Au$_2$C$_2$N$_2$SeS (space group #6) by PBEsol => unit cell volume 187.9 Å³, number of formula units Z 1
TaNb$_2$Si$_6$ (space group #21) by HSE06 => unit cell volume 259.4 Å³, number of formula units Z 2